We ran r2SCAN+rVV10 on C5H5N3O (P21/c, no. 14) and found that its theoretical band gap is 3.01 eV.